With MS-B86bl, we obtain for BaSe (Pm-3m) a unit cell volume of 64.34 Å³ and a number of atoms in the cell of 2. Calculations on Ti₂Fe₃Ga (P6₃/mmc) with PBE (remark: doubtful) yield a unit cell volume (12 atoms) of 159.2 Å³ and a volume per atom of 13.27 Å³. With r²SCAN+rVV10, we obtain for Hg2AlBr5 (P21) a unit cell volume (16 atoms) of 508.6 Å³ and a volume per atom of 31.79 Å³. Calculations on SrPdGa₂Si (Imm2) with r²SCAN yield a unit cell volume of 193.7 Å³, a number of formula units Z of 2 and a volume per atom of 19.37 Å³. Calculations on SrLa₂Mn₆Ge₆ (I4/mmm) with r²SCAN yield a unit cell volume of 597.3 Å³, a number of formula units Z of 2 and a volume per atom of 19.91 Å³. Calculations on 211 MAX phase Ti₂AlC with PBEsol yield a unit cell volume (Z = 2) of 109.0 Å³. Calculations on digallium trisulfide (Ga₂S₃) (R3̄m) with r²SCAN+rVV10 yield a unit cell volume (hexagonal axes) of 282.9 Å³ and a number of formula units Z of 3. With PET-OMat-S (machine-learned potential), we obtain for NiCu₄ (R3̄m) a unit cell volume (hexagonal axes) of 172.9 Å³ and a number of formula units Z of 3. Calculations on caesium triiodide (CsI₃) (Pnma) with MACE-MPA-0 (machine-learned potential) yield a unit cell volume (16 atoms) of 859.8 Å³. Calculations on Fe₂TaAl (P4/mmm) with r²SCAN yield a unit cell volume of 151.4 Å³, a number of formula units Z of 3 and a volume per atom of 12.62 Å³. Calculations on Y₂Co₄In₃ (P3̄m1) with PET-OMat-S (machine-learned potential) yield a unit cell volume (Z = 1) of 160.5 Å³ and a volume per atom of 17.83 Å³. Calculations on maldonite (Au₂Bi) with r²SCAN yield a unit cell volume of 517.0 Å³ and a number of formula units Z of 8. Calculations on MoAl₁₂ (Im3̄) with PBE yield a unit cell volume (26 atoms) of 436.1 Å³ and a volume per atom of 16.77 Å³. Calculations on Sr₂MnTeO₆ (Fm3̄m) with HSE06 yield a unit cell volume (40 atoms) of 520.0 Å³. Calculations on Ni₂Rh₃Si₃ (Pbam) with r²SCAN yield a unit cell volume (16 atoms) of 199.7 Å³ and a volume per atom of 12.48 Å³. Calculations on CsCuThTe₃ (Cmcm) with r²SCAN+rVV10 yield a unit cell volume (24 atoms) of 862.3 Å³. Calculations on lanthanum orthotantalate (LaTaO₄) (Cmmm) with WC yield a unit cell volume of 175.8 Å³ and a number of atoms in the cell of 12. With r²SCAN, we obtain for Cu₂GeSe₂Te (Imm2) a unit cell volume of 278.3 Å³, a number of atoms in the cell of 12 and a volume per atom of 23.19 Å³. Calculations on InAlO₃ (R3c) with SevenNet-0 (machine-learned potential) yield a unit cell volume (hexagonal axes) of 316.8 Å³ and a number of atoms in the cell of 30. Calculations on Sr₃MgGeP₄ (P2₁2₁2₁) with r²SCAN yield a unit cell volume (Z = 4) of 912.2 Å³. Calculations on wurtzite manganese mononitride with r²SCAN yield a unit cell volume (Z = 2) of 44.04 Å³. Calculations on body-centered cubic elemental potassium with PBEsol yield a unit cell volume of 142.0 Å³ and a number of atoms in the cell of 2. With r²SCAN, we obtain for BaZnSiGe₂ (I4mm) a unit cell volume (10 atoms) of 217.8 Å³ and a volume per atom of 21.78 Å³. Calculations on YbPt3 (Pm-3m) with r²SCAN yield a unit cell volume of 67.36 Å³, a number of formula units Z of 1 and a volume per atom of 16.84 Å³. With r²SCAN+rVV10, we obtain for Cs₄Cr₆S₇ (P6̄m2) a unit cell volume (Z = 1) of 435.5 Å³. With r²SCAN, we obtain for SrLaPt₂Si₂ (P6̄m2) a unit cell volume (Z = 1) of 136.8 Å³. Calculations on Sr₃HfZr₂O₉ (Cmmm) with PBEsol yield a unit cell volume (Z = 2) of 419.9 Å³. With r²SCAN, we obtain for In2AlAsN4 (Pm) a unit cell volume (Z = 1) of 112.9 Å³ and a volume per atom of 14.11 Å³. Calculations on CaRhCoP₂ (I4̄m2) with PBEsol yield a unit cell volume of 144.6 Å³ and a number of atoms in the cell of 10. With PBEsol, we obtain for dicesium selenide (Cs₂Se) (Fm3̄m) a unit cell volume of 567.7 Å³, a number of formula units Z of 4 and a volume per atom of 47.30 Å³. With r²SCAN, we obtain for PbHgS₂ (P4̄m2) a unit cell volume of 122.4 Å³, a number of atoms in the cell of 4 and a volume per atom of 30.60 Å³. Calculations on Ag₃CuAl₆ (P3m1) with r²SCAN yield a unit cell volume of 168.3 Å³, a number of atoms in the cell of 10 and a volume per atom of 16.83 Å³.